Formula, Symmetry, Method, Result
orthorhombic CrCoB, Pnma, r2SCAN meta-GGA, ΔE_hull 60 meV atom⁻¹; crystal binding energy relative to isolated atoms 5.02 eV per atom; total density of states (TDOS) at EF 0.48 per eV per atom; Sommerfeld constant without mass enhancement 3.36 mJ/(mol K²); ρ_calc 7.32 g/cc
hexagonal Sr₅V₃O₁₃, P6₃/m, r2SCAN meta-GGA, heat capacity Cv at 50 K 97 J/(mol K); heat capacity Cv at 100 K 216 J/(mol K); heat capacity Cv at 200 K 344 J/(mol K); heat capacity Cv at 298 K 407 J/(mol K); heat capacity Cv at 600 K 483 J/(mol K); heat capacity Cv at 1000 K 508 J/(mol K)
tetragonal RhIrAl₂, P4/mmm, r2SCAN meta-GGA, ΔE_hull 0.0 meV atom⁻¹; crystal binding energy relative to isolated atoms 6.04 eV per atom; total density of states (TDOS) at EF 0.30 per eV per atom; Sommerfeld constant without mass enhancement 2.84 mJ/(mol K²); ρ_calc 10.89 g/cc; ΔEf with SOC -1.088 eV per atom
NiAuSb, F-43m, r2SCAN meta-GGA, ΔE_hull 100 meV atom⁻¹; crystal binding energy relative to isolated atoms 3.61 eV per atom; total density of states (TDOS) at EF 0.52 per eV per atom; Sommerfeld constant without mass enhancement 3.66 mJ/(mol K²); ρ_calc 11.42 g/cc; ΔEf with SOC -0.068 eV per atom